VNi2Ir2 (C2/m, #12)
functional: r2SCAN meta-GGA
electric field gradient Vzz at V: 2.80 ×10²¹ V/m²
V quadrupolar asymmetry parameter ηQ: 0.14
absolute value of the nuclear quadrupole coupling constant of vanadium: 3.53 MHz
highest V NQR frequency: 0.754 MHz
electric field gradient Vzz at Ni: 0.99 ×10²¹ V/m²
Ni quadrupolar asymmetry parameter ηQ: 0.33

LaSnF7 (P21)
functional: r2SCAN meta-GGA
ΔEf: -3.51 eV/atom